DFT results

Compound & Space group & Functional & Result \\
\hline
Th$_3$Si$_2$Se & Immm & r2SCAN & magnetic moment per atom 0.00 μ_B/atom \\
Na2CdGeSeS3 & Cm & PBEsol & longitudinal wave speed c$_L$ in a polycrystal 3.507 km s⁻¹; v$_t$ (polycrystal) 1.792 km s⁻¹; Debye temperature derived from elastic moduli 214.9 K \\
Ba-Zn-In compound BaZn$_2$In & R3m & r2SCAN & average Bader charge of Ba 1.18 e; average Bader charge of Zn -0.38 e; average Bader charge of In -0.42 e \\
Mg3Hg2Se5 & I-4m2 & PBEsol & elastic stiffness constant C$_{13}$ 43.24 GPa; elastic stiffness constant C$_{33}$ 56.16 GPa; elastic stiffness constant C$_{44}$ 21.67 GPa; Voigt-Reuss-Hill Poisson ratio ν$_{VRH}$ 0.364; longitudinal wave speed c$_L$ in a polycrystal 3.584 km s⁻¹; v$_t$ (polycrystal) 1.656 km s⁻¹ \\